{"formula": "CuNbO3", "sg": "P2_1/c", "case": "(100) biaxial strain, ε = -0.8%", "xc": "MACE-MPA-0 (machine-learned potential)", "strain energy [meV/atom]": 0.792, "average in-plane stress (σxx + σyy)/2 (tensile > 0) [GPa]": -1.373}
{"formula": "Cd4MgS4Se", "sg": "R3m", "case": "(11-20) biaxial strain, ε = +0.8%", "xc": "r²SCAN", "strain energy [meV/atom]": 0.907, "average in-plane stress (σxx + σyy)/2 (tensile > 0) [GPa]": 0.711}